Task: estimate the DFT (r2SCAN) result for O₆PdTeZn in P3̄1c.
Answer: S_vib(50 K) 9.0 J/(mol K), S_vib(100 K) 36.0 J/(mol K), S_vib(200 K) 98.1 J/(mol K), S_vib(298 K) 155.7 J/(mol K), S_vib(600 K) 287.1 J/(mol K) and S_vib(1000 K) 395.1 J/(mol K)

Q: What does DFT (r2SCAN) give for Li₃P₇ in P2₁2₁2₁?
A: The S_vib(50 K) is 23 J/(mol K), the S_vib(100 K) is 67 J/(mol K), the S_vib(200 K) is 162 J/(mol K), the S_vib(298 K) is 240 J/(mol K), the S_vib(600 K) is 399 J/(mol K) and the S_vib(1000 K) is 523 J/(mol K).

Task: estimate the r²SCAN+U result for CrF₆Zn in R3̄.
Answer: S_vib(50 K) 13.6 J/(mol K), S_vib(100 K) 48.8 J/(mol K), S_vib(200 K) 123.2 J/(mol K), S_vib(298 K) 183.2 J/(mol K), S_vib(600 K) 308.0 J/(mol K) and S_vib(1000 K) 406.4 J/(mol K)

Q: What does r²SCAN+rVV10 give for ScSe₃Si in R3̄?
A: The S_vib(50 K) is 17.0 J/(mol K), the S_vib(100 K) is 54.0 J/(mol K), the S_vib(200 K) is 115.5 J/(mol K), the S_vib(298 K) is 158.5 J/(mol K), the S_vib(600 K) is 241.0 J/(mol K) and the S_vib(1000 K) is 304.0 J/(mol K).

Q: What does DFT (r2SCAN) give for CoP₂ in P2₁/c?
A: The S_vib(50 K) is 0.9 J/(mol K), the S_vib(100 K) is 7.5 J/(mol K), the S_vib(200 K) is 30.6 J/(mol K), the S_vib(298 K) is 52.5 J/(mol K), the S_vib(600 K) is 99.0 J/(mol K) and the S_vib(1000 K) is 135.9 J/(mol K).

Q: What does DFT (r2SCAN) give for AgO₇P₂Sc in C2?
A: The S_vib(50 K) is 21 J/(mol K), the S_vib(100 K) is 59 J/(mol K), the S_vib(200 K) is 136 J/(mol K), the S_vib(298 K) is 201 J/(mol K), the S_vib(600 K) is 351 J/(mol K) and the S_vib(1000 K) is 478 J/(mol K).

Q: What does DFT (r2SCAN) give for Fe2GeS4 in Pnma?
A: The S_vib(50 K) is 16.1 J/(mol K), the S_vib(100 K) is 60.2 J/(mol K), the S_vib(200 K) is 142.8 J/(mol K), the S_vib(298 K) is 203.0 J/(mol K), the S_vib(600 K) is 318.5 J/(mol K) and the S_vib(1000 K) is 406.0 J/(mol K).

Task: estimate the r²SCAN+rVV10 result for KNdTe₄ in P4/nbm.
Answer: S_vib(50 K) 52.2 J/(mol K), S_vib(100 K) 126.0 J/(mol K), S_vib(200 K) 219.6 J/(mol K), S_vib(298 K) 277.8 J/(mol K), S_vib(600 K) 381.0 J/(mol K) and S_vib(1000 K) 457.2 J/(mol K)

Task: estimate the DFT (r2SCAN) result for tetragonal Ba₂Cu₃O₆Y in P4/mmm.
Answer: S_vib(50 K) 28 J/(mol K), S_vib(100 K) 95 J/(mol K), S_vib(200 K) 220 J/(mol K), S_vib(298 K) 314 J/(mol K), S_vib(600 K) 505 J/(mol K) and S_vib(1000 K) 654 J/(mol K)

Task: estimate the DFT (r2SCAN) result for BBa₃O₃P in P6₃/mmc.
Answer: S_vib(50 K) 32.8 J/(mol K), S_vib(100 K) 89.6 J/(mol K), S_vib(200 K) 176.0 J/(mol K), S_vib(298 K) 236.8 J/(mol K), S_vib(600 K) 356.8 J/(mol K) and S_vib(1000 K) 452.8 J/(mol K)

Task: estimate the DFT (r2SCAN) result for BaNb8O14 in Pbam.
Answer: S_vib(50 K) 18 J/(mol K), S_vib(100 K) 85 J/(mol K), S_vib(200 K) 262 J/(mol K), S_vib(298 K) 421 J/(mol K), S_vib(600 K) 770 J/(mol K) and S_vib(1000 K) 1051 J/(mol K)

Q: What does r²SCAN+U give for Ba₂Fe₃O₈ in P1̄?
A: The S_vib(50 K) is 25 J/(mol K), the S_vib(100 K) is 81 J/(mol K), the S_vib(200 K) is 191 J/(mol K), the S_vib(298 K) is 283 J/(mol K), the S_vib(600 K) is 482 J/(mol K) and the S_vib(1000 K) is 641 J/(mol K).